PBE+D3(BJ) predicts that CdZnCl4 (space group C2/m) has a unit-cell volume of 275.6 Å³ and a number of formula units Z of 2.

r2SCAN meta-GGA predicts that ZrV2H5 (zirconium vanadium hydride) (space group R3) has a unit-cell volume (hexagonal axes) of 364.3 Å³ and a number of formula units Z of 6.